DFT results

Crystal & Space group & measured & Theory & Remark & Result \\
\hline
C12H22CoN4O6 & P-1 & - & r2SCAN+rVV10 & - & energy above the ground-state hull 132 meV/atom; cohesive energy (E$_{coh}$) 4.53 eV per atom; mass density 1.67 g/cm^3 \\
monoclinic CrPSe$_{3}$S & C2/m & - & r2SCAN+rVV10 & - & energy above the ground-state hull 12 meV/atom; cohesive energy (E$_{coh}$) 3.54 eV per atom; mass density 4.24 g/cm^3 \\
cubic Li$_{2}$ZnGe & F$\bar{4}$3m & Li2ZnGe (low-temperature β, Li2ZnSi type, P-3m1): density 3.77 g/cm³ (X-ray density, X-ray diffraction) & r²SCAN & - & energy above the ground-state hull 25 meV/atom; cohesive energy (E$_{coh}$) 2.49 eV per atom; mass density 4.45 g/cm^3 \\
triclinic Mn$_{15}$O$_{28}$ & P$\bar{1}$ & - & r2SCAN+U & - & energy above the ground-state hull 65 meV/atom; mass density 4.28 g/cm^3 \\
monoclinic Rb$_{3}$Ca$_{2}$CuCl$_{9}$ & C2/m & - & r2SCAN+rVV10 & - & energy above the ground-state hull 39 meV/atom; cohesive energy (E$_{coh}$) 3.73 eV per atom; mass density 2.90 g/cm^3 \\
epsilon-FeO(OH) & - & FeO(OH) (goethite, Pnma): density 4.3 g/cm³ (specific gravity) & r2SCAN+U & - & energy above the ground-state hull 6 meV/atom; mass density 4.43 g/cm^3 \\
orthorhombic TbErSe$_{2}$Br$_{2}$ & Pmm2 & - & r2SCAN+rVV10 & 4f levels left out & energy above the ground-state hull 6 meV/atom; mass density 5.89 g/cm^3 \\
orthorhombic KFe$_{2}$Se$_{3}$ & Cmcm & - & r²SCAN & - & energy above the ground-state hull 0.0 meV/atom; cohesive energy (E$_{coh}$) 3.74 eV per atom; mass density 4.12 g/cm^3 \\
monoclinic SrBiAuTe$_{3}$ & P2$_{1}$/m & - & r2SCAN+rVV10 & - & energy above the ground-state hull 73 meV/atom; cohesive energy (E$_{coh}$) 3.37 eV per atom; mass density 7.58 g/cm^3; E$_{form}$ (SOC) -0.685 eV per atom \\
monoclinic SnGe$_{2}$Se$_{3}$ & P2$_{1}$/m & - & r2SCAN+rVV10 & - & energy above the ground-state hull 43 meV/atom; cohesive energy (E$_{coh}$) 3.56 eV per atom; mass density 5.47 g/cm^3; E$_{form}$ (SOC) -0.274 eV per atom \\
monoclinic SrAl$_{2}$Ge$_{2}$O$_{8}$ & C2/c & - & r²SCAN & - & energy above the ground-state hull 12 meV/atom; cohesive energy (E$_{coh}$) 5.70 eV per atom; mass density 3.66 g/cm^3 \\
MnP2S6 & C2/c & - & r²SCAN & - & energy above the ground-state hull 63 meV/atom; cohesive energy (E$_{coh}$) 3.48 eV per atom; mass density 2.51 g/cm^3 \\
orthorhombic GdSeCl & Pmmn & - & r2SCAN+rVV10 & - & energy above the ground-state hull 40 meV/atom; cohesive energy (E$_{coh}$) 5.13 eV per atom; mass density 5.15 g/cm^3 \\
La3CuCo2O9 & P-3c1 & - & r2SCAN+U & - & energy above the ground-state hull 16 meV/atom; mass density 7.12 g/cm^3 \\
hexagonal Mn$_{3}$FeO$_{8}$ & P6$_{3}$mc & - & r2SCAN+U & - & energy above the ground-state hull 95 meV/atom; mass density 4.69 g/cm^3 \\
monoclinic Rb$_{3}$CeTb$_{2}$S$_{6}$ & C2/m & - & r2SCAN+rVV10 & 4f levels left out & energy above the ground-state hull 3 meV/atom; mass density 4.49 g/cm^3; net magnetisation (Tb-4f moments not included) 1 μB per formula unit \\
Cs3AuSn4 & Pmmn & - & r²SCAN & - & energy above the ground-state hull 0.0 meV/atom; cohesive energy (E$_{coh}$) 2.74 eV per atom; mass density 5.07 g/cm^3; E$_{form}$ (SOC) -0.425 eV per atom \\
C6H14N2O2Si & P-1 & - & r2SCAN+rVV10 & - & energy above the ground-state hull 368 meV/atom; cohesive energy (E$_{coh}$) 4.18 eV per atom; mass density 1.25 g/cm^3 \\
C16H14CdN4O2Se2 & P21/c & - & r2SCAN+rVV10 & - & energy above the ground-state hull 259 meV/atom; cohesive energy (E$_{coh}$) 4.89 eV per atom; mass density 2.08 g/cm^3 \\
Na2Rh2NpS6 & C2/m & - & r²SCAN & - & energy above the ground-state hull 17 meV/atom; cohesive energy (E$_{coh}$) 4.41 eV per atom; mass density 5.00 g/cm^3 \\
AcPuO4(OH)2 & P-1 & - & r²SCAN & - & energy above the ground-state hull 25 meV/atom; cohesive energy (E$_{coh}$) 5.20 eV per atom; mass density 7.47 g/cm^3; E$_{form}$ (SOC) -2.404 eV per atom \\
rhombohedral Na$_{3}$MnV$_{3}$S$_{8}$ & R$\bar{3}$m & - & r²SCAN & - & energy above the ground-state hull 0.0 meV/atom; cohesive energy (E$_{coh}$) 4.17 eV per atom; mass density 3.11 g/cm^3 \\
cubic Sr$_{2}$BiInO$_{6}$ & Pn$\bar{3}$ & - & r²SCAN & - & energy above the ground-state hull 30 meV/atom; cohesive energy (E$_{coh}$) 4.66 eV per atom; mass density 6.90 g/cm^3; E$_{form}$ (SOC) -2.077 eV per atom \\
CsDyMnS3 & Cmcm & - & r2SCAN+rVV10 & 4f levels left out & energy above the ground-state hull 0.0 meV/atom; mass density 4.56 g/cm^3; net magnetisation without the 4f contribution 0.00 μB per formula unit \\